Computed values

TiP3O9 [Cc] was studied in r²SCAN+U, where its Ti 3d orbital occupancy per atom equals 2.0, its mean energy of the filled titanium 3d states measured from the valence band edge equals -3.43 eV, its P 3p orbital occupancy per atom equals 0.9, its mean energy of the filled phosphorus 3p states measured from the valence band edge equals -7.73 eV, its O 2p orbital occupancy per atom equals 4.8 and its mean energy of the filled oxygen 2p states measured from the valence band edge equals -5.51 eV. Within r²SCAN+rVV10, Ga2 Ge1 Te1 [No. 122] is found to have a Ga 4s orbital occupancy per atom of 1.1, a mean energy of the filled gallium 4s states measured from the valence band edge of -6.64 eV, a Ga 4p orbital occupancy per atom of 1.9, a Ge 4s orbital occupancy per atom of 1.2, a mean energy of the filled germanium 4s states measured from the valence band edge of -8.74 eV and a Ge 4p orbital occupancy per atom of 2.9. Bi1 O6 Sr2 Y1 [No. 148] was studied in DFT-r2SCAN, where its O 2p orbital occupancy per atom equals 5.1 and its mean energy of the filled oxygen 2p states measured from the valence band edge equals -1.29 eV. Within r²SCAN+U+rVV10, Cl4 Li1 Mn1 Rb1 [No. 11] is found to have a Rb 4p orbital occupancy per atom of 6.0, a mean energy of the filled rubidium 4p states measured from the valence band edge of -9.02 eV, a Mn 3d orbital occupancy per atom of 5.2, a mean energy of the filled manganese 3d states measured from the valence band edge of -2.59 eV, a Cl 3p orbital occupancy per atom of 5.7 and a mean energy of the filled chlorine 3p states measured from the valence band edge of -1.74 eV. Within r²SCAN+rVV10, Se2 Te3 Y6 Zn1 [No. 12] is found to have a Te 5p orbital occupancy per atom of 4.6, an occupied Te 5p band centre relative to EF of -4.20 eV, a Se 4p orbital occupancy per atom of 4.6 and an occupied Se 4p band centre relative to EF of -4.98 eV. Ag1 Ba1 Ca2 [No. 63] was studied in DFT-r2SCAN, where its Ba 5p orbital occupancy per atom equals 6.0, its occupied Ba 5p band centre relative to EF equals -14.44 eV, its Ag 4d orbital occupancy per atom equals 9.9 and its occupied Ag 4d band centre relative to EF equals -4.98 eV. ordered Ba₀.₂Sr₀.₈Te [No. 139] was studied in r²SCAN+rVV10, where its Ba 5p orbital occupancy per atom equals 6.0, its mean energy of the filled barium 5p states measured from the valence band edge equals -12.45 eV, its Te 5s orbital occupancy per atom equals 1.8, its mean energy of the filled tellurium 5s states measured from the valence band edge equals -9.63 eV, its Te 5p orbital occupancy per atom equals 5.4 and its mean energy of the filled tellurium 5p states measured from the valence band edge equals -1.22 eV. Within DFT-r2SCAN, Cu1 Pb2 S5 U1 [No. 36] is found to have a U 5f orbital occupancy per atom of 2.8, a mean energy of the filled uranium 5f states measured from the valence band edge of -1.34 eV, a S 3p orbital occupancy per atom of 4.5 and a mean energy of the filled sulfur 3p states measured from the valence band edge of -2.87 eV. Within DFT-r2SCAN, O6 Pb1 Se2 [No. 14] is found to have an O 2p orbital occupancy per atom of 4.8 and a mean energy of the filled oxygen 2p states measured from the valence band edge of -2.43 eV. Within DFT-r2SCAN, As2 Pd1 S3 Sc6 [No. 12] is found to have an As 4p orbital occupancy per atom of 4.1, an occupied As 4p band centre relative to EF of -3.31 eV, a S 3p orbital occupancy per atom of 4.8 and an occupied S 3p band centre relative to EF of -5.30 eV. La2PdAu3In4 [P-4m2] was studied in DFT-r2SCAN, where its Au 5d orbital occupancy per atom equals 9.6, its occupied Au 5d band centre relative to EF equals -4.96 eV, its In 5s orbital occupancy per atom equals 1.2, its occupied In 5s band centre relative to EF equals -5.82 eV, its In 5p orbital occupancy per atom equals 2.3 and its occupied In 5p band centre relative to EF equals -2.74 eV. Within DFT-r2SCAN, Ag2MoO4 [Fd-3m] is found to have an Ag 4d orbital occupancy per atom of 9.9, a mean energy of the filled silver 4d states measured from the valence band edge of -1.55 eV, a Mo 4d orbital occupancy per atom of 3.5, a mean energy of the filled molybdenum 4d states measured from the valence band edge of -4.84 eV, an O 2p orbital occupancy per atom of 4.8 and a mean energy of the filled oxygen 2p states measured from the valence band edge of -3.43 eV. Ga1 Rh1 Ti2 [No. 65] was studied in DFT-r2SCAN, where its Ti 3d orbital occupancy per atom equals 2.9, its occupied Ti 3d band centre relative to EF equals -1.84 eV, its Rh 4d orbital occupancy per atom equals 8.3, its occupied Rh 4d band centre relative to EF equals -3.00 eV, its Ga 4s orbital occupancy per atom equals 1.2 and its occupied Ga 4s band centre relative to EF equals -7.08 eV. Within r²SCAN+rVV10, Ba6AgI5 [C2/m] is found to have an Ag 4d orbital occupancy per atom of 9.9, an occupied Ag 4d band centre relative to EF of -4.92 eV, a Ba 5p orbital occupancy per atom of 6.0, an occupied Ba 5p band centre relative to EF of -15.02 eV, an I 5p orbital occupancy per atom of 5.7 and an occupied I 5p band centre relative to EF of -5.54 eV. Bi6 Ca4 O13 [No. 38] was studied in DFT-r2SCAN, where its Bi 6s orbital occupancy per atom equals 1.6, its mean energy of the filled bismuth 6s states measured from the valence band edge equals -8.27 eV, its Bi 6p orbital occupancy per atom equals 1.5, its mean energy of the filled bismuth 6p states measured from the valence band edge equals -3.40 eV, its O 2p orbital occupancy per atom equals 5.1 and its mean energy of the filled oxygen 2p states measured from the valence band edge equals -2.23 eV. Within r²SCAN+rVV10, Rb2Hg3Sn2S8 [P21/c] is found to have a Sn 5p orbital occupancy per atom of 2.0, a S 3p orbital occupancy per atom of 4.8 and a mean energy of the filled sulfur 3p states measured from the valence band edge of -1.75 eV.